DFT results

crystal, space group, method, result
anti-CdI2-type Ta2C, -, PET-MAD-S 1.6 (machine-learned potential), unit cell volume 41.47 Å³; number of atoms in the cell 3
Sr2Ag7, "R-3m, No. 166", DFT (r2SCAN), "unit-cell volume (hexagonal axes, 54 atoms) 1207 Å³"